Computed values

Crystal	Space group	Theory	Result	experiment
Ni14RuIr	Amm2, No. 38	DFT (r2SCAN)	net spin moment 0.7 Bohr magnetons per atom	-
Na3GdI6	C2, No. 5	r²SCAN+rVV10	n-type DOS effective mass 29 mₑ; effective DOS N_c (T = 300 K) 4e+21 cm^-3; energy distance to the next-lowest conduction band with the same spin orientation 0.03 eV; ΔE from CBM to opposite-spin CBM 0.79 eV; hole effective mass 1.6 mₑ; m_dh* 1.5 mₑ	-
La4Y3S8	C2/m, No. 12	r²SCAN+rVV10	stiffness matrix element C44 26.5 GPa; stiffness matrix element C55 28.6 GPa; stiffness matrix element C66 29.9 GPa; stiffness matrix element C15 -1.2 GPa; stiffness matrix element C25 0.1 GPa; stiffness matrix element C35 -0.7 GPa	-
zirconium trisulphide	P21/m, No. 11	revM11	calculated lowest direct band-gap energy E_dir 7.066 eV	smallest direct gap 2.57 eV (ZrSe3 type, single crystal, E perpendicular to b, optical absorption)